DFT results

Ti2AlC on GaSb(001) / r2SCAN / interfacial energy γ: -0.107 J/m^2
PuOF (P4/nmm, tetragonal) / r2SCAN / hull distance: 0.0 meV atom⁻¹ / crystal binding energy relative to isolated atoms: 6.15 eV/atom / crystallographic density Dx: 10.25 g/cm3 / SOC-corrected formation energy: -3.803 eV/atom [observed: PuOF (tetragonal): density 9.76 g/cm³ (293 K)]
Ag2La2GeSi (P-6m2, hexagonal) / r2SCAN / occupation n_5d per La atom: 2.0 / centroid of the occupied La 5d PDOS (EF = 0): -2.54 eV / occupation n_4f per La atom: 0.2 / centroid of the occupied La 4f PDOS (EF = 0): -1.76 eV / occupation n_4d per Ag atom: 9.7 / centroid of the occupied Ag 4d PDOS (EF = 0): -5.50 eV
EuZnAsF (P4/nmm), at 300 K / r2SCAN / median free path of the heat carriers: 23 nm / median vg of heat-carrying phonons: 2.0 km/s / thermal-conductivity-weighted median phonon lifetime: 12 ps
Zr2AuZn (P4/mmm) / r2SCAN / absorption cross section per unit volume of a small sphere in water from 400 to 700 nm: 21 μm²/μm³ / absorption cross section per unit volume of a small sphere in water from 700 to 1350 nm: 5.5 μm²/μm³
CsInH2P2O8 (P-1, triclinic) / r2SCAN / hull distance: 0.0 meV atom⁻¹ / crystal binding energy relative to isolated atoms: 4.77 eV/atom / crystallographic density Dx: 3.96 g/cm3
Ag5PTe2S4 (Amm2, orthorhombic), valence-band holes / HSE06 + spin-orbit coupling / thermoelectric power (TEP) at 600 K with doping of 1e+18 per cubic centimetre: -31 μV/K / thermoelectric power (TEP) at 600 K with doping of 1e+19 per cubic centimetre: 10 μV/K / thermoelectric power (TEP) at 600 K with doping of 1e+20 per cubic centimetre: 161 μV/K / thermoelectric power (TEP) at 600 K with doping of 1e+21 per cubic centimetre: 46 μV/K
Al2ZnCuPt4 (R-3m, rhombohedral) / r2SCAN / Cu-site Vzz: -0.09 ×10²¹ V/m² / ηQ(Cu): 0.00 / absolute value of eQV_zz/h at the copper nucleus: 0.472 MHz / highest nuclear quadrupole resonance frequency of copper: 0.236 MHz / Zn-site Vzz: -0.04 ×10²¹ V/m² / Al-site Vzz: 0.12 ×10²¹ V/m²
M-TaYO4 (C2/c, monoclinic), V_Y, in the growth limit that most favours this defect / r2SCAN with HSE06 band edges / defect formation energy E^f for a mid-gap Fermi level: 2.00 eV
RbZnSO4Cl (P21/c, monoclinic) / r2SCAN / energy spacing of the two uppermost valence bands: 0.00 eV
V2ZrCaO8 (I-4m2, tetragonal), Cr_Zr, in the growth limit that most favours this defect / r2SCAN with HSE06 band edges / formation energy (charge +1, Fermi level at VBM): 1.90 eV / formation energy (charge 0, Fermi level at VBM): 2.79 eV / formation energy (charge -1, Fermi level at VBM): 4.67 eV / formation energy (charge -2, Fermi level at VBM): 8.37 eV
K2TeI6 (P21/c), interstitial H / r2SCAN+rVV10 with HSE06 band edges / ZPL (h⁺ capture at q = 0): 1.19 eV / relaxation energy for hole capture in charge state 0: 0.62 eV / peak photon energy emitted if hole capture by the 0 charge state is radiative: 0.58 eV / FWHM at room temperature of the luminescence from hole capture by a centre of charge 0: 0.43 eV
C2Br6Zn (P21/c), at 2 GPa / r2SCAN+rVV10 / me*: 1.01 m_e
MnMo (Pm-3m, cubic), double counting: fixed, bands: r2scan, kelvin: 600 / r2SCAN+DMFT at 600 K with a fixed double counting / magnetic-ion PDOS normalized to the total DOS at the poorer DMFT gap edge (0 when the gap is absent or determined by a wide band): 0.00 %
Na2CeBiS4 (P2/m) / r2SCAN / average volume per atom: 24.4 A^3/atom
Ga2Mn(101) (P4/mmm, tetragonal) / r2SCAN / work function: 4.35 eV
Sr12Zn2Co6O25 (C2/m) / r2SCAN+U shifted to the HSE06 gap / direct optical absorption onset E_onset at 10 μm⁻¹: 1.97 eV / limiting efficiency of a 0.5-micrometre-thick solar cell based on the direct absorption spectrum: 18.2 %
SnCaCs2F6 (Fm-3m, cubic) / r2SCAN + spin-orbit coupling / valence-band spin splitting Δv: 0.00 meV / coefficient α of the SOC-induced valence-band spin splitting: 0.00 eV Å / energy separation of the spin-split conduction bands: 0.00 meV / spin-splitting coefficient αCB: 0.00 eV Å
BaPd2GaSb (P4/nmm) / r2SCAN / nearest-neighbour Pd–Ga distance: 2.57 Å / nearest-neighbour Pd–Sb distance: 2.73 Å / nearest-neighbour Ba–Pd distance: 3.49 Å
UBaO4 (Pbcm, orthorhombic), at T = 300 K / r2SCAN / phonon thermal conductivity (κph): 2.8 W/m-K / lattice thermal conductivity without isotope scattering: 2.8 W/m-K / lattice thermal conductivity κL for 100 nm grains: 2.3 W/m-K / phonon thermal diffusivity: 1.3 mm²/s / volumetric heat capacity at constant volume: 2.13 MJ/(m³ K) / heat-capacity-weighted anharmonic phonon linewidth as a percentage of frequency: 2.5
URb2I4F2 (C2/m, monoclinic) / r2SCAN+U / conduction-band effective mass along b: 50 m_e
Na2GeBr2Cl2 (Cmmm, orthorhombic), +2% [010] uniaxial strain / rev-vdW-DF2 / average volume per atom: 27.0 A^3/atom
ordered Mg0.5Zn0.5Se (R-3m, rhombohedral) / PBEsol / calculated bandgap: 0.29 eV
SnMn3 (P63/mmc, hexagonal), Bi_Sn, 1/6 substitution / PBEsol+DMFT / largest lasting magnetic moment of any d shell in the paramagnetic regime: 2.116 μB / max. d-shell μ_inst: 2.734 μB